First-principles data

- Al3Mn in No. 139: DFT (r2SCAN) gain of a spin spiral over the lowest collinear order 0.0 meV per magnetic atom, share of a twist's cost that competing couplings take away 60 %, angle from collinear of the spiral's nearest spins that turn 0.00 °, twist of the spin spiral 0 ° per nm
- lanarkite (Pb2O5S): DFT (r2SCAN) electron Frohlich coupling 3.63, electron polaron binding 136 meV, electron polaron mass 1.4 m_e, mean longitudinal polar phonon 35 meV
- EuGa2O7B2 in No. 5: DFT (r2SCAN) site moments (Eu) 6.76 μB
- MnLi5I8 in No. 65: r²SCAN+U+rVV10 mean Bader charge (Li) 0.91 e, mean Bader charge (Mn) 1.22 e, mean Bader charge (I) -0.72 e
- Pd8VNb in No. 65: DFT-PBEsol lowest optical phonon at the zone centre (negative if imaginary) 88.39 cm⁻¹
- LaSb3Te6 in No. 11, tin incorporated on the antimony sublattice (SnSb), 2e site (0.61, 0.25, 0.14): DD-RSH-CAM transition level above valence band (0/-1) 0.00 eV, transition level below conduction band (0/-1) 0.75 eV
- MgHg2Pb2Se5 in I-4m2: TPSSh calculated smallest direct gap 1.380 eV
- SnSb2Te4(0001) deposited on CaPtF6(01-12): r²SCAN+rVV10 work of separation 0.160 J/m², shortest distance across 2.98 Å, interface dipole 0.119 eV